Computed values

At the HSE06 hybrid DFT level, monoclinic Al<sub>4</sub>Ga<sub>3</sub>LaO<sub>12</sub> (Cm) shows a unit cell volume (40 atoms) of 462.3 Å³. At the r2SCAN+rVV10 level, monoclinic MnAgP<sub>2</sub>S<sub>6</sub> (C2) shows a conventional cell volume (Z = 2) of 411.8 Å³. According to r2SCAN+rVV10, monoclinic SnBa<sub>2</sub>I<sub>6</sub> (C2/m) has a volume of the unit cell of 826.4 Å³, a number of atoms in the cell of 18 and a volume per atom of 45.91 Å³. According to r2SCAN meta-GGA, hexagonal Sn<sub>6</sub>Fe<sub>6</sub>La (P6/mmm) has a volume of the unit cell (Z = 1) of 237.6 Å³. According to PBE+U, orthorhombic Al<sub>2</sub>Cr<sub>2</sub>Bi<sub>2</sub>O<sub>9</sub> (Pbam) has a unit cell volume of 395.1 Å³, a number of atoms in the cell of 30 and a volume per atom of 13.17 Å³. According to r2SCAN meta-GGA, VMoC (I-4m2) has a unit cell volume (12 atoms) of 141.8 Å³ and a volume per atom of 11.82 Å³. According to SevenNet-l3i5 (machine-learned potential), AgBiO2 (P63/mmc) has a cell volume of 151.6 Å³ and a number of formula units Z of 2. At the r2SCAN+rVV10 level, monoclinic ordered OsGa<sub>0.5</sub>Al<sub>1.5</sub> (C2) shows a unit cell volume of 165.5 Å³ and a number of atoms in the cell of 12. At the r2SCAN+U level, ReMnSr<sub>2</sub>O<sub>6</sub> double perovskite shows a cell volume of 255.8 Å³, a number of atoms in the cell of 20 and a volume per atom of 12.79 Å³. At the PET-OMat-S+D3(BJ) (machine-learned potential) level, inverse perovskite Sr<sub>3</sub>GeO (Pnma) shows a unit cell volume of 509.3 Å³ and a number of atoms in the cell of 20. At the r2SCAN meta-GGA level, triclinic Ca<sub>4</sub>Li<sub>2</sub>Si<sub>4</sub>O<sub>13</sub> (P-1) shows a cell volume of 299.2 Å³ and a number of formula units Z of 1. According to HSE06 hybrid DFT, tetragonal PbFBr (P4/nmm) has a unit cell volume of 139.2 Å³ and a number of atoms in the cell of 6. At the MACE-MPA-0 (machine-learned potential) level, Rb2SnCl6 (P4/mnc) shows a conventional cell volume of 573.2 Å³ and a number of formula units Z of 2. According to r2SCAN meta-GGA, Cu2GaIn3 (P-4m2) has a unit cell volume of 117.9 Å³ and a number of formula units Z of 1. According to mBEEF, rhombohedral NaNbO<sub>3</sub> (sodium metaniobate) (R3m) (remark: doubtful: the cell isn't fully relaxed) has a unit-cell volume (hexagonal axes, Z = 3) of 187.2 Å³. At the PET-MAD-S 1.6 (machine-learned potential) level, BaAg2ZnSb (Imm2) shows a cell volume of 250.0 Å³ and a number of formula units Z of 2.